Calculated properties

Ge1 S2 (I-42d, #122), electrons by PBEsol on HSE06 bands+SOC → highest phonon energy 52 meV
tetragonal ZnGeP2 (110) with an orthorhombic Cu3Al (001) overlayer by r²SCAN+rVV10 → shortest distance across 2.21 Å, interface dipole -0.17 eV
Zn2SiO4 phase IV, interstitial Cl (Cl_i) by r²SCAN, against HSE06's band edges → defect's donor level, below the conduction-band bottom 2.19 eV, defect's acceptor level, above the valence-band top 2.46 eV, defect's deepest level, from the nearer band edge 2.19 eV
F6 Mg1 O2 V2 (C2, #5) by r²SCAN+U → volume 13 Å³ per atom
Pd1 Rh1 Se4 (P2/m, #10) by r²SCAN+rVV10 → layer spacing in the crystal 4.96 Å, shortest contact between layers 2.99 Å
F6 Nb1 Pb1 (C2/m, #12) by r2SCAN → magnetisation 0.074 T
Hg5 Pd3 Te1 (P-4m2, #115) by r²SCAN+rVV10 → density 12.06 g/cm³, energy above competing phases 58 meV/atom, cohesive energy 2.33 eV/atom, states at Fermi level 0.34 per eV per atom
orthorhombic CaZrO3, Zr vacancy (V_Zr) by r²SCAN with HSE06 band edges → unpaired electrons (charge -4) 0.00
Al2 Ni1 Ru1 (Fm-3m, #225) by r2SCAN → plasma frequency 4.88 eV, rms Fermi velocity 5.28 ×10⁵ m/s, resistivity times mean free path 13.5 ×10⁻¹⁶ Ω m²
Mg2 O1 Sc6 (Fm-3m, #225) by PBEsol → bulk modulus 66 GPa
Be2 Cs1 F8 Y1 (R32, #155) by HSE06 → computed band gap 8.9 eV
alpha-Ta5Si3 by r2SCAN → resistivity rise at 300 K 0.37 % per K, resistivity at 77 K 12 μΩ cm, resistivity of 8nm wire along best of three axes at 300 K 79 μΩ cm, current weighted mean free path at 300 K 4.5 nm, Drude lifetime at 300 K 11 fs, electronic thermal conductivity by Wiedemann Franz at 300 K 9.9 W/(m K)
Au1 Hf5 Rh6 (Immm, #71) by r2SCAN → bulk modulus 197 GPa
Mo3 Ti4 (Cm, #8), (010) biaxial strain, ε = +1% by HSE06 → density of states within about 0.2 eV of the Fermi level 0.751 states/eV per atom, energy relative to the unstrained cell 2.970 meV/atom, mean in-plane stress, positive in tension 2.880 GPa
Ge1 Mg4 O8 Si1 (P3m1, #156) by PBEsol → electron effective mass 0.41 electron masses
Si1 Te1 V1 (P4/nmm, #129) by HSE06 → computed band gap 0.0 eV